Simulation summary

the NbPd(101) surface (space group P4/mmm, tetragonal) (slab thickness = 9.2 Å) was studied in PET-MAD-S 1.6 (machine-learned potential), where its surface energy per unit area equals 2.26 J m-2.